First-principles data

Formula; Space group; Method; Bulk modulus [GPa]
rhombohedral As2 Ga3 In2 Sb3; R3m, No. 160; MACE-MPA-0 (machine-learned potential); 47
tetragonal Ni4 Si2 Zr1; P4_2/mnm, No. 136; DFT-r2SCAN; 200
Y2MgAg3; P-3m1; DFT-r2SCAN; 70
orthorhombic Bi1 In2 S4; Imma, No. 74; r²SCAN+rVV10; 61
orthorhombic Mn1 Nd1 Si2; Cmcm, No. 63; DFT-r2SCAN; 85
cubic Au1 In1 Nb6; Pm-3, No. 200; DFT-r2SCAN; 178
tetragonal Ge4 Pt3 Ru1 Y2; P-4m2, No. 115; DFT-r2SCAN; 153
orthorhombic Cu2 Se2 Sn1 Te2 Zn1; Fmm2, No. 42; r²SCAN+rVV10; 60
orthorhombic La1 Pd1 Zn3; Cmcm, No. 63; DFT-r2SCAN; 83
monoclinic Cd1 Cu2 S3 Se1 Si1; Cm, No. 8; DFT-PBEsol; 81
CuInAl4Se8; C2; DFT-r2SCAN; 42
monoclinic Cu1 La2 Ni1 O5; C2/c, No. 15; r²SCAN+U; 127